Calculations on AlCaBaF7 (space group P2/c) with r²SCAN yield an energy above hull of 0.0 meV/atom, a cohesive energy of 5.51 eV/atom and a density of 4.16 g/cm³.
Calculations on InNb5TaSb (space group Cmmm) with r²SCAN yield a formation energy of -0.18 eV per atom.
With GGA-PBEsol, we obtain for the (10-10) facet of Nb2YB6 (space group P6/mmm) (slab thickness = 18.8 Å) a work function of 5.03 eV.
Calculations on AlGaPtRu (space group F-43m) with HSE yield a calculated band gap of 0.00 eV.
With r²SCAN, we obtain for the (111) facet of Mn3GeC (space group Pm-3m) (outermost layer a half layer of C, subsurface Mn3Ge) an outer atoms move out from slab middle (C) of -0.23 Å.
With r²SCAN, we obtain for Mo2Al (space group P-3m1) a volume of 15.3 Å³ per atom.
Calculations on a neutral silicon monovacancy (site 2 of 12) in ordered Ge0.25Si0.75 (space group Pm) (in the germanium-rich limit, using a cell of 32 atoms) with GGA-PBEsol yield a formation energy of 2.56 eV.
With r²SCAN, we obtain for Pb2B2O5 (space group P1) a mean Bader basin volume (Pb) of 25.0 Å³, a mean Bader basin volume (B) of 1.4 Å³ and a mean Bader basin volume (O) of 13.8 Å³.
With r2SCAN with HSE06 band edges, we obtain for interstitial H in CaGa2O4 (space group P21/c) (in the growth that favours it most) a formation energy with Fermi level at valence band top (charge +1) of -2.24 eV and a formation energy with Fermi level at valence band top (charge -1) of 5.73 eV.
Calculations on BaCa(BO3)F (space group Cm) with r²SCAN (remark: signs depend on the cell's orientation) yield a piezoelectric stress coefficient (e31) of 0.06 C/m², a piezoelectric stress coefficient (e32) of 0.02 C/m², a piezoelectric stress coefficient (e33) of 0.63 C/m² and a piezoelectric stress coefficient (e35) of -0.10 C/m².
With r2SCAN+U+rVV10, we obtain for Fe2MnTlCl8 (space group P1) a sizes of spin moments (with spin-orbit coupling, Mn) of 4.39 μB and a net spin moment (with spin-orbit coupling) of 4.00 μB per formula unit.
With DFT-LDA, we obtain for Ga5NP3As (space group Imm2) a calculated band gap of 0.40 eV.